{"formula": "GeS", "sg": "Cmcm", "xc": "rVV10", "cell volume V (Z = 4) [Å³]": 198.3}
{"formula": "trigonal Ta4W5 intermetallic", "sg": "P-3m1", "xc": "SCAN", "unit cell volume (Z = 1) [Å³]": 146.5, "volume per atom [Å³]": 16.28}
{"formula": "orthorhombic PdSe2", "sg": "Pbca", "xc": "r²SCAN+rVV10", "unit cell volume (Z = 4) [Å³]": 262.4, "volume per atom [Å³]": 21.87}
{"formula": "monoclinic indium tungsten oxide (In4WO5)", "sg": "P21/c", "xc": "r²SCAN+rVV10", "volume of the conventional unit cell [Å³]": 1346, "number of atoms in the cell": 80}
{"formula": "monoclinic Au8InSn2 intermetallic", "sg": "C2/m", "xc": "DFT (PBEsol)", "volume of the unit cell (Z = 2) [Å³]": 408.1}
{"formula": "zinc-blende CdSe", "sg": "F-43m", "xc": "r2SCAN meta-GGA", "conventional cell volume (Z = 4) [Å³]": 229.9, "volume per atom [Å³]": 28.74}
{"formula": "hexagonal actinium indium nitride (AcInN2)", "sg": "P63/mmc", "xc": "r2SCAN meta-GGA", "cell volume V [Å³]": 127.8, "number of formula units Z": 2}
{"formula": "trigonal thallium titanium fluoride (Tl2TiF6)", "sg": "P-3m1", "xc": "PBE0", "unit cell volume (Z = 1) [Å³]": 154.7}
{"formula": "tetragonal strontium titanium antimonide (SrTiSb)", "sg": "I4/mmm", "xc": "r2SCAN meta-GGA", "unit-cell volume [Å³]": 332.1, "number of atoms in the cell": 12}
{"formula": "orthorhombic lutetium manganese silicide (LuMnSi)", "sg": "Pnma", "xc": "r2SCAN meta-GGA", "unit cell volume (12 atoms) [Å³]": 214.2}
{"formula": "orthorhombic AgHS", "sg": "Pmc21", "xc": "PET-OMAD-S+D3(BJ) (machine-learned potential)", "volume of the conventional unit cell (Z = 4) [Å³]": 186.1}
{"formula": "rhombohedral In4AlAs4Sb", "sg": "R3m", "xc": "DFT (PBEsol)", "unit-cell volume (hexagonal axes) [Å³]": 850.8, "number of atoms in the cell": 30}
{"formula": "monoclinic Ta2PdSe2S4", "sg": "C2/m", "xc": "r²SCAN+rVV10", "volume of the unit cell [Å³]": 366.7, "number of formula units Z": 2, "volume per atom [Å³]": 20.37}
{"formula": "rhombohedral magnesium molybdenum oxide (Mg3MoO6)", "sg": "R-3", "xc": "r2SCAN meta-GGA", "conventional cell volume (hexagonal axes) [Å³]": 649.2, "number of atoms in the cell": 60, "volume per atom [Å³]": 10.82}
{"formula": "trigonal mercury cadmium telluride (HgCdTe2)", "sg": "P3m1", "xc": "r²SCAN+rVV10", "unit cell volume (4 atoms) [Å³]": 138.8}
{"formula": "rhombohedral PbSnSeTe", "sg": "R3m", "xc": "SevenNet-l3i5 (machine-learned potential)", "unit cell volume (hexagonal axes, 12 atoms) [Å³]": 376.1, "volume per atom [Å³]": 31.34}
{"formula": "tetragonal VCrPt6 intermetallic", "sg": "P4/mmm", "xc": "r2SCAN meta-GGA", "unit cell volume [Å³]": 118.2, "number of atoms in the cell": 8}
{"formula": "orthorhombic GeS2 (germanium disulphide)", "sg": "Pmc21", "xc": "r²SCAN+rVV10", "unit-cell volume (Z = 2) [Å³]": 138.1}
{"formula": "monoclinic yttrium niobium oxide (YNb3O6)", "sg": "Cm", "xc": "r2SCAN meta-GGA", "unit cell volume [Å³]": 263.4, "number of atoms in the cell": 20}
{"formula": "orthorhombic cobalt platinum silicide (CoPt2Si6)", "sg": "Immm", "xc": "SevenNet-l3i5 (machine-learned potential)", "unit-cell volume (Z = 2) [Å³]": 266.9}
{"formula": "rhombohedral Sr2AsI", "sg": "R-3m", "xc": "r²SCAN+rVV10", "unit cell volume (hexagonal axes) [Å³]": 424.9, "number of formula units Z": 3}
{"formula": "tetragonal strontium calcium zirconium oxide (SrCaZr2O6)", "sg": "I-42m", "xc": "MACE-MPA-0 (machine-learned potential)", "cell volume V (20 atoms) [Å³]": 280.4, "volume per atom [Å³]": 14.02}
{"formula": "tetragonal Zn5S4Se", "sg": "I-4m2", "xc": "DFT (PBEsol)", "volume of the conventional unit cell [Å³]": 396.7, "number of formula units Z": 2, "volume per atom [Å³]": 19.84}
{"formula": "tetragonal zirconium silver silicide (ZrAgSi2)", "sg": "P4/nmm", "xc": "DFT (PBE)", "volume of the unit cell (Z = 2) [Å³]": 138.0}
{"formula": "orthorhombic SrTeO4 (strontium tellurate)", "sg": "Pbcn", "xc": "r²SCANh", "cell volume [Å³]": 367.2, "number of atoms in the cell": 24}
{"formula": "cubic Mo15Ru intermetallic", "sg": "Pm-3m", "xc": "DFT (PBEsol)", "unit cell volume (Z = 1) [Å³]": 243.6}
{"formula": "tetragonal HfZrSi2O8", "sg": "I-4m2", "xc": "DFT (PBEsol)", "unit-cell volume [Å³]": 259.4, "number of formula units Z": 2, "volume per atom [Å³]": 10.81}
{"formula": "monoclinic sodium aluminum molybdenum oxide (Na2AlMoO4)", "sg": "C2/m", "xc": "r²SCAN+U", "unit cell volume [Å³]": 165.6, "number of atoms in the cell": 16, "volume per atom [Å³]": 10.35}
{"formula": "Cu6Hf2TaAs6", "sg": "P-31m", "xc": "r2SCAN meta-GGA", "conventional cell volume (Z = 1) [Å³]": 250.0}
{"formula": "Li3GaH6", "sg": "P21/c", "xc": "r2SCAN meta-GGA", "unit cell volume [Å³]": 165.4, "number of atoms in the cell": 20}
{"formula": "wurtzite gallium monophosphide", "sg": "P63mc", "xc": "DFT-LDA", "unit-cell volume [Å³]": 80.26, "number of atoms in the cell": 4}
{"formula": "triclinic ZnIn2Te2S2", "sg": "P1", "xc": "r²SCAN+rVV10", "unit cell volume (7 atoms) [Å³]": 199.3}